Simulation summary

[PBE0] α-aluminium oxide, (C_Al + Ti_Al) complex (remark: C_Al–Ti_Al(0) has rearranged away from the named sites): pair binding energy ((C_Al–Ti_Al)^{0} formed from C_Al^{0} + Ti_Al^{0}, > 0 is attractive) = 1.30 eV